Simulation summary

At the PBEsol level, Ba2GeO2Te2 (P21/m) shows a cell volume (14 atoms) of 354.5 Å³ and a volume per atom of 25.32 Å³.
According to r2SCAN, BaRu$_{2}$P$_{2}$ (I4/mmm, no. 139) has a volume of the unit cell of 199.3 Å³ and a number of formula units Z of 2.
According to r²SCAN+rVV10, TiOF (Cmmm, no. 65) has a unit cell volume of 137.2 Å³, a number of formula units Z of 4 and a volume per atom of 11.43 Å³.
According to PET-OMAD-S (machine-learned potential), In$_{2}$NAs (P3m1, no. 156) has a cell volume (4 atoms) of 85.42 Å³.
At the r²SCAN+rVV10 level, C7H20ClO2PSi2 (P-1) shows a cell volume V of 642.8 Å³ and a number of formula units Z of 2.
According to PBEsol, NdRhIn$_{2}$ (Cmcm, no. 63) has a unit cell volume (Z = 4) of 348.2 Å³.
According to rVV10, TiMoReTe$_{6}$ (P3m1, no. 156) has a unit cell volume of 244.5 Å³ and a number of formula units Z of 1.
At the PBEsol level, TiCu$_{4}$ (I4/m, no. 87) shows a unit cell volume of 121.8 Å³ and a number of atoms in the cell of 10.
According to LDA, ScNiAl2 (P4/mmm) has a volume of the conventional unit cell of 59.28 Å³, a number of atoms in the cell of 4 and a volume per atom of 14.82 Å³.
At the r²SCAN+U level, Hf$_{4}$TiO$_{5}$ (P31m, no. 157) shows a unit cell volume of 363.3 Å³ and a number of formula units Z of 3.
At the r²SCAN+SOC level, PtAuAgIn (P4$_{2}$/mmc, no. 131) shows a cell volume V of 139.0 Å³, a number of atoms in the cell of 8 and a volume per atom of 17.37 Å³.
At the r2SCAN level, perovskite YVO$_{3}$ (Pnma, no. 62) shows a volume of the unit cell (Z = 4) of 224.4 Å³.